Computed values

PBEsol gives Y<sub>2</sub>RuNi (Fm-3m) a unit cell volume (Z = 4) of 300.2 Å³.
r2SCAN+U gives NiGaCrO<sub>4</sub> (Imma) a volume of the conventional unit cell (28 atoms) of 283.1 Å³ and a volume per atom of 10.11 Å³.
r²SCAN gives Ta<sub>2</sub>Nb<sub>3</sub>Al (Cmmm) a cell volume V of 212.0 Å³ and a number of formula units Z of 2.
r²SCAN gives CaLaMg<sub>2</sub> (P4/mmm) a unit cell volume of 126.7 Å³, a number of atoms in the cell of 4 and a volume per atom of 31.68 Å³.
MACE-MPA-0 (machine-learned potential) gives Li3SeS2 (P4/mmm) a volume of the unit cell (6 atoms) of 93.96 Å³.
HISS predicts that GaIn3P2Sb2 (Amm2) has a unit cell volume (16 atoms) of 449.0 Å³ and a volume per atom of 28.06 Å³.
r²SCAN predicts that ZnCdGa<sub>4</sub>O<sub>8</sub> (F-43m) has a unit cell volume of 614.9 Å³, a number of formula units Z of 4 and a volume per atom of 10.98 Å³.
SG4 gives La3Rh2NiSn3 (P-62m) a unit cell volume of 196.4 Å³ and a number of formula units Z of 1.
HSE06 predicts that Mg<sub>2</sub>Au<sub>2</sub>AlGa (P-4m2) has a cell volume V (6 atoms) of 120.3 Å³ and a volume per atom of 20.04 Å³.
PBEsol predicts that Pt<sub>16</sub>BiAs (C2/m) has a unit cell volume (Z = 2) of 560.5 Å³ and a volume per atom of 15.57 Å³.
HSE06 predicts that Rb<sub>2</sub>LiSb (Cmcm) has a volume of the unit cell of 634.2 Å³ and a number of atoms in the cell of 16.
PBEsol predicts that BaSbAsO<sub>6</sub> (P312) has a volume of the unit cell of 131.6 Å³ and a number of formula units Z of 1.
vdW-DF2 gives Tl3VSe2S2 (Fmm2) a volume of the unit cell of 1031 Å³ and a number of formula units Z of 4.
PBEsol predicts that Zr<sub>4</sub>AgIn<sub>3</sub> (P4/mmm) has a unit cell volume (8 atoms) of 165.5 Å³.
SevenNet-0+D3(BJ) (machine-learned potential) gives HfZr<sub>3</sub>S<sub>3</sub>Se<sub>5</sub> (Cm) a cell volume of 561.5 Å³ and a number of atoms in the cell of 24.
r2SCAN+rVV10 predicts that TaW<sub>2</sub>B<sub>6</sub> (R-3m) has a unit-cell volume (hexagonal axes) of 239.2 Å³, a number of formula units Z of 3 and a volume per atom of 8.859 Å³.
LDA gives ZrTi<sub>3</sub>V<sub>2</sub>N<sub>6</sub> (Pmm2) a volume of the conventional unit cell of 112.1 Å³ and a number of formula units Z of 1.
r2SCAN+rVV10 gives BiNbSb<sub>2</sub>Te<sub>6</sub> (P3) a unit cell volume (Z = 8) of 2556 Å³ and a volume per atom of 31.95 Å³.
r2SCAN+rVV10 predicts that Au<sub>2</sub>InAlSe<sub>4</sub> (I-4) has a unit-cell volume of 408.3 Å³ and a number of formula units Z of 2.
PBE gives AlInN<sub>2</sub> (P3m1) a unit-cell volume of 52.97 Å³ and a number of formula units Z of 1.
r²SCAN gives MnRuAs2 (P21/m) a cell volume V (Z = 2) of 128.9 Å³.
r²SCAN gives YLuO3 (Pnma) a unit-cell volume of 269.4 Å³ and a number of atoms in the cell of 20.
PBEsol predicts that CdGeAs<sub>4</sub>P<sub>2</sub> (P-6m2) has a volume of the unit cell (Z = 1) of 149.3 Å³.
r²SCAN gives Ag2MgGeS4 (I-4) a volume of the unit cell of 357.9 Å³ and a number of formula units Z of 2.
PET-OMAD-S (machine-learned potential) predicts that Sr2CaMg6N6 (P-31m) has a conventional cell volume (15 atoms) of 208.0 Å³.
optB88-vdW gives Tl<sub>2</sub>Hg<sub>3</sub>Te<sub>4</sub> (C2/c) a conventional cell volume (Z = 4) of 1209 Å³.
r²SCAN predicts that Zr<sub>2</sub>Ti (P-62m) has a unit cell volume (6 atoms) of 129.3 Å³.
PET-OMat-S (machine-learned potential) predicts that LaZn3Al (I4mm) has a unit-cell volume of 201.4 Å³ and a number of formula units Z of 2.
r²SCAN predicts that Gd<sub>3</sub>InO<sub>6</sub> (R-3) has a volume of the unit cell (hexagonal axes, 60 atoms) of 903.6 Å³.
PBEsol gives Pd2Au2Zn (I4/mmm) a unit cell volume (10 atoms) of 151.5 Å³.
HSE06 predicts that RbMnSe<sub>2</sub> (I-4m2) has a cell volume V (8 atoms) of 233.7 Å³ and a volume per atom of 29.21 Å³.
r²SCAN predicts that Cd<sub>2</sub>Pb<sub>3</sub>S<sub>2</sub>Te<sub>3</sub> (R3m) has a cell volume (hexagonal axes, 30 atoms) of 1102 Å³.